Computed values

r2SCAN+rVV10 gives C17H15BrOS [P21] a formation energy of -0.06 eV per atom.

DFT-LDA gives C6H4BrNO [P2_1/c, No. 14] (under an applied pressure of 2 GPa) (remark: doubtful) a mean electron effective mass of 5.24 electron masses.

LAK gives Ag3C3N3TeS2 [Cm, No. 8] a mean electron effective mass of 0.52 electron masses.

HSE06 hybrid DFT gives the manganese(II) metasilicate clinopyroxene (100) surface (terminated by a half-occupied layer of Mn, with 2 O, O and Si beneath, from the bulk band edges) a surface electron affinity of 0.45 eV.

r2SCAN meta-GGA predicts that Sc4Au3Zn [R-3m, No. 166] has an interband ε2 (3 eV) of 8.6 and an interband ε2 (5 eV) of 7.3.

DFT (PBEsol) predicts that BaAg2GeSSe3 [P1, No. 1] has a formation energy of -0.72 eV per atom.

mBEEF gives Os2B3 [P63/mmc] a formation energy of -0.16 eV per atom.

r2SCAN shifted to the HSE06 gap predicts that double perovskite Sr2InOsO6 has a calculated onset above band gap of 0.29 eV, an onset of direct absorption at 10 per μm of 2.98 eV, a direct absorption at 589 nm of 0.00 per μm and an efficiency of an ideal solar cell 0.5 μm thick by direct absorption of 6.4 %.

r2SCAN meta-GGA predicts that LaRhSbO6 [P312] has an effective density of valence states at 300 K of 9.6e+19 per cm³, a distance to the next valence band of its spin of 0.19 eV and a distance to the valence top of the other spin of 0.24 eV.

r2SCAN meta-GGA gives V2Rh5Pt [Amm2, No. 38] a states at the Fermi level per eV per atom of its element (V 3d) of 0.44, a states at the Fermi level per eV per atom of its element (Rh 4d) of 0.60 and a states at the Fermi level per eV per atom of its element (Pt 5d) of 0.42.

r2SCAN+rVV10 with HSE06 band edges gives a tetragonal PrOI(001)/cubic InP(110) stack, lattice match 2 (remark: 4f levels left out) a valence offset (film less substrate) of -1.51 eV and a conduction offset (film less substrate) of 1.43 eV.

r2SCAN+rVV10 predicts that NH4NiMoSe4 [P1, No. 1] has a mean electron effective mass of 2.30 electron masses.

r2SCAN meta-GGA predicts that RbLaO2 [R-3m, No. 166] has a gap slope with pressure of -27.3 meV/GPa, a calculated gap slope with log volume of 1.88 eV, a calculated least direct gap slope with log volume of 1.88 eV and a hydrostatic bulk modulus of 68.9 GPa.

r2SCAN meta-GGA predicts that NbW5Mo2 [I4/mmm] has a bulk modulus of 290 GPa.

r2SCAN meta-GGA predicts that Y6Mg23 [Fm-3m, No. 225] has a net magnetic moment of 0.00 μB per atom.

r2SCAN with HSE06 band edges gives Zr on Y's site in Sr6YAl(BO3)6 [R-3] a transition level above valence band (-2/-3) of 6.23 eV and a transition level below conduction band (-2/-3) of 0.59 eV.